DFT results

monoclinic V2HgZnO7 [C2, no. 5] (C2 ordered phase, 33% dissimilar pairs) was studied in LDA+U (remark: doubtful: it includes the strain energy of another functional's geometry), where its energy relative to the C2 order with 100% unlike pairs equals 29.88 meV/atom.